formula & symmetry & functional & remark & result \\
\hline
ScN & P63/mmc & BLYP & - & conventional cell volume (Z = 2) 55.93 Å³ \\
HgIIn & P3m1, no. 156 & r2SCAN+rVV10 & - & unit cell volume (Z = 1) 103.3 Å³; volume per atom 34.43 Å³ \\
Al2Mo3 & P4/mbm, no. 127 & mBEEF & - & unit cell volume 149.8 Å³; number of formula units Z 2 \\
CdSiSbAs & I212121 & r2SCAN & - & unit cell volume (16 atoms) 433.6 Å³ \\
Al3Li & I4/mmm, no. 139 & r2SCAN & - & unit cell volume 128.5 Å³; number of formula units Z 2 \\
Fe2AlB2 & P4/mbm & PBE & - & cell volume 89.20 Å³; number of formula units Z 2; volume per atom 8.920 Å³ \\
Cl2O4 & P2_1, no. 4 & rev-vdW-DF2 & - & unit cell volume (Z = 2) 210.7 Å³ \\
SSe2 & C2, no. 5 & MACE-MPA-0+D3(BJ) (machine-learned potential) & doubtful: it relaxed to a cell whose proportions differ from the given one's by over 8% & unit cell volume (Z = 2) 166.8 Å³ \\
Ag5Sc & C2/m, no. 12 & r2SCAN & - & cell volume V 214.6 Å³; number of formula units Z 2; volume per atom 17.88 Å³ \\
MoNaO2 & P6_3mc, no. 186 & r2SCAN+U & - & volume of the conventional unit cell (8 atoms) 94.72 Å³; volume per atom 11.84 Å³ \\
CoFe2Y & R-3m, no. 166 & r2SCAN & - & cell volume V (hexagonal axes, Z = 9) 557.6 Å³ \\
Be4C4LaLi & P4/mmm, no. 123 & r2SCAN & - & conventional cell volume (10 atoms) 90.30 Å³; volume per atom 9.030 Å³ \\
O6Rb3Sr2U & C2/m, no. 12 & r2SCAN+U & - & cell volume V 450.0 Å³; number of atoms in the cell 24 \\
BaCoO8S2 & C2/m, no. 12 & PET-OMat-S (machine-learned potential) & - & cell volume V (24 atoms) 351.6 Å³; volume per atom 14.65 Å³ \\
ZrTiIr2Sb2 & Pm & r2SCAN & - & unit cell volume 485.0 Å³; number of atoms in the cell 24 \\
NeS2W & P-6m2, no. 187 & r2SCAN+rVV10 & - & unit cell volume (Z = 1) 75.92 Å³ \\
Sr5Pb2S2I10 & P3m1 & r2SCAN+rVV10 & - & volume of the unit cell 762.3 Å³; number of atoms in the cell 19 \\
Ga2O3 & C2/c & PBE & - & cell volume V 270.2 Å³; number of formula units Z 4 \\
CoC2N2S2 & C2/m & r2SCAN+rVV10 & - & unit cell volume (14 atoms) 225.7 Å³ \\
Al2MoZn & I-4m2, no. 119 & HSE06 & - & cell volume V 116.2 Å³; number of atoms in the cell 8 \\
SrGeN2O8 & C2/m & r2SCAN & - & unit cell volume 258.4 Å³; number of atoms in the cell 24 \\
Ga4RhSc5 & P4/mmm, no. 123 & PBEsol & - & cell volume V 177.6 Å³; number of formula units Z 1 \\
low kalsilite (AlKO4Si) & - & PBEsol & - & unit cell volume 202.9 Å³; number of formula units Z 2 \\
CuN2P & Pna2_1, no. 33 & r2SCANh & - & unit-cell volume (Z = 4) 153.6 Å³; volume per atom 9.600 Å³ \\